DFT results

[r²SCAN] Na2Li2NpO5 in #8 (remark: another spin order may be lower): net magnetic moment = 1.0 μB per formula unit
[HSE06] CsRbSn2O3 in R-3m: net magnetic moment = 0.00 μB per formula unit
[r²SCAN] HfFeRhAl in F-43m: net magnetic moment = 0.00 μB per formula unit
[r²SCAN] lithium metathioborate in #122: net magnetic moment = 0.00 μB per formula unit
[r2SCANh] CrRu15GaGe15 in #146: net magnetic moment = 0.00 μB per formula unit
[r2SCAN+U] Rb2CoO4 in #62: net magnetic moment = 0.00 μB per formula unit
[r²SCAN] Cu7Zn2Al in #65: net magnetic moment = 0.00 μB per formula unit
[r²SCAN] ScW7Mo24 in #225: net magnetic moment = 0.00 μB per formula unit
[GGA-PBEsol] Ti5Co4Cu in #123: net magnetic moment = 2.57 μB per formula unit
[r²SCAN] TlMgTa2O6 in #146: net magnetic moment = 1.0 μB per formula unit
[GGA-PBEsol] MgCr3VS8 in #160: net magnetic moment = 8.98 μB per formula unit
[r²SCAN] CoF3 in R-3c (remark: other calculations of this phase find no net moment): net magnetic moment = 4.0 μB per formula unit